crystal  symmetry  system  theory  remark  result  experimental value
rhombohedral TlSn2(PO4)3  R-3c, No. 167  -  r²SCAN  -  hull distance 6 meV atom⁻¹; E_coh 5.09 eV/atom; crystallographic density Dx 4.80 g/cm^3; E_form (SOC) -2.136 eV/atom  -
orthorhombic Ca4N2S  Cmcm, No. 63  -  r²SCAN  -  electron occupation of the 2p subshell per nitrogen atom 4.9; normalized first moment of the occupied N 2p projected density of states about the VBM -0.82 eV; electron occupation of the 3p subshell per sulfur atom 5.4; normalized first moment of the occupied S 3p projected density of states about the VBM -3.16 eV  -
tetragonal NbFeAl2  P4/mmm, No. 123  -  r²SCAN  -  V/N 14.2 A^3/atom  -
monoclinic K2CrOCl5  Cm, No. 8  -  mTASK  -  calculated VBM–CBM gap 1.42 eV  -
trigonal V2Fe  P-3m1, No. 164  -  PBEsol+DMFT  -  largest long-lived d-shell local moment in the paramagnetic state 0.214 μB; largest instantaneous d-shell magnetic moment 1.871 μB; quasi-particle mass in units of the bare band mass 1.295  -
TiPtGe  P-6m2  -  TPSS  -  electronic DOS in a window of about ±0.2 eV centered on the Fermi energy 0.472 states/eV per atom; Fermi-surface average of vF 2.945 10⁵ m/s  -
hexagonal Ti4ZnInO2  P-6m2, No. 187  +2.4% biaxial strain in the (10-10) plane, other dimensions held  PET-OMAD-S (machine-learned potential)  -  lowest zone-center optical phonon frequency (negative if imaginary) 63.23 cm⁻¹  -
Cu3Au-type Pd3Sn  -  -2% biaxial strain in the (001) plane  LDA  -  energy relative to the unstrained structure 9.435 meV atom⁻¹; average of the two in-plane principal stresses (tension taken as positive) -5.345 GPa  -
Ca2Ta2O7  Fd-3m  -  GGA-PBEsol  -  lowest zone-center optical phonon frequency (negative if imaginary) 52.02 cm⁻¹; average electronic part of the relative permittivity 4.928; mean long-wavelength refractive index 2.220; refractive index difference ne − no 0.000  -
tetragonal Mn5Sb4  I4/m, No. 87  -  r²SCAN  -  logarithmic volume derivative of the magnetic moment 0.44; inverse volume compressibility 40.4 GPa  -
monoclinic Sr2CoGa6  C2/m, No. 12  -  r²SCAN  -  NN Co–Ga separation 2.37 Å; NN Sr–Ga separation 3.18 Å  -
HfPtZn11  C2/m  -  r²SCAN  -  average partial charge on hafnium by Bader partitioning 1.52 e; average partial charge on platinum by Bader partitioning -1.31 e; average partial charge on zinc by Bader partitioning -0.02 e  -
orthorhombic Mg14AlSb  Amm2, No. 38  -  r²SCAN  -  bare intraband plasma frequency ħω_p 4.93 eV; smallest principal value of unscreened ħω_p 4.68 eV; ħω of the lowest plasmon 11.73 eV; LSPR quality factor −ε′/ε″ (λ = 633 nm) 2.0; solar-weighted absorptance of an optically thick sample 13 %; T_lum (film thickness 10 nm) 19 %  -
LiNbO3-type ZnTiO3  R3c, No. 161  Co substitutional on Zn (Co_Zn)  r2SCAN with HSE06 band edges  further charges may be stable  (−1/0) CTL above the VBM 3.51 eV; (−1/0) CTL below the CBM 1.06 eV  -
rhombohedral AgSnBi  R-3m, No. 166  -  r2SCAN+rVV10  -  E_f 0.09 eV/atom  -
tetragonal RhAl4Ge  I4_1/amd, No. 141  -  r²SCAN  -  reflectivity at 450 nm 54 %; reflectivity at 550 nm 49 %; reflectivity at 633 nm 48 %; reflectivity at 650 nm 47 %  -
Ba5P8  C2/m  -  r2SCAN+rVV10  -  V/N 29.6 A^3/atom  -
orthorhombic Mg14CoAlO16  Pmmm, No. 47  -  r2SCAN+U  -  largest sphere-integrated spin magnetisation 1.79 μB  -
amorphous Si30Ge19S37Te14  -  -  r2SCAN+rVV10  a learned potential made the glass  high-frequency dielectric constant ε∞ 7.46; ε(0) 10.5  -
hexagonal Sc3MnAl3Ge2  P-62m, No. 189  -  r²SCAN  -  logarithmic volume derivative of the magnetic moment 1.12; inverse volume compressibility 97.8 GPa  -
orthorhombic KOH  Cmc2_1, No. 36  -  r2SCAN+rVV10  -  E_f -1.48 eV/atom  KOH (P21/m): formation enthalpy -425.85 kJ/mol, or -1.4712 eV/atom (298 K)
K3LiHg2F9  P-3m1  -  r²SCAN  -  bare plasma frequency ωpl 0.89 eV; RMS Fermi velocity 1.82 ×10⁵ m/s; figure of merit ρ0λ 121 ×10⁻¹⁶ Ω m²; minimum unscreened plasma frequency 0.53 eV; largest intraband plasma frequency 1.02 eV; figure of merit ρλ along the optimal transport axis 94.2 ×10⁻¹⁶ Ω m²  -
zinc-blende InP  F-43m  -  GGA-PBE  -  B0 60 GPa  bulk modulus 71.1 GPa (zincblende, single crystal, 300 K, from measured elastic constants, ultrasonic wave velocities)
orthorhombic Hf3Ru6In2Ga  Immm, No. 71  -  LDA (VWN)  -  electronic DOS in a window of about ±0.4 eV centered on the Fermi energy 0.933 states/eV per atom  -